Calculated properties

formula & space group & functional & result \\
\hline
Cs$_2$Co$_2$PaO$_6$ & P2$_1$/m, no. 11 & r2SCAN+U shifted to the HSE06 gap & 589 nm refractive index along an indicatrix axis inclined at 33° to a 1.87; n$_b$(589 nm) 2.09; refractive index at 589 nm at 45° to the c axis 2.12 \\
BaBe2(BO3)F3 & P63 & r2SCAN shifted to the HSE06 gap & ordinary refractive index at 589 nm 1.56; refractive index for 589 nm light polarised parallel to the c-axis 1.51 \\
RbBa2US5 & Immm & r2SCAN+rVV10 shifted to the HSE06 gap & n$_a$(589 nm) 2.39; n$_b$(589 nm) 2.34; refractive index for 589 nm light polarised parallel to the c-axis 2.45 \\
C26H42N4 & P-1 & r2SCAN+rVV10 shifted to the HSE06 gap & n (λ = 589 nm, E at 35° to b) 1.62; 589 nm refractive index along an indicatrix axis inclined at 20° to a 1.70; refractive index at 589 nm at 43° to the c axis 1.77 \\